LDA (VWN) predicts that tetragonal NpFe2Si2 (I4/mmm) ((001) plane strained biaxially by +4.5%, remaining dimensions unchanged) has a magnetic moment of 0.0 Bohr magnetons per atom.
r2SCAN predicts that Rb2TlCu2F7 (I4/mmm) has a magnetic moment of 0.0 Bohr magnetons per atom.
HSE06+D3 predicts that tetragonal Rh2FeSn (I4/mmm) has a magnetic moment of 1.1 Bohr magnetons per atom. In the lab, it shows a saturation moment per atom of 0.76 μB (tetragonally distorted Heusler, from low-field study).
r²SCAN0 predicts that monoclinic PdSi7O16 (C2) (remark: the magnetic order is undecided) has a magnetic moment of 0.1 Bohr magnetons per atom.